Simulation summary

## MgFeTiO4 [P4122]
r2SCAN+U results
largest spin moment within a sphere: 3.34 μB
best other order less best altermagnet: -0.9 meV per magnetic atom

## BaCeI$_{4}$ [C2/c, no. 15]
r2SCAN+U results
largest spin moment within a sphere: 1.40 μB

## CaMnPH [P4/nmm]
r2SCAN results
largest spin moment within a sphere: 3.58 μB

## monoclinic Sr2UF8 [C2/m]
r2SCAN+U results
largest spin moment within a sphere: 1.67 μB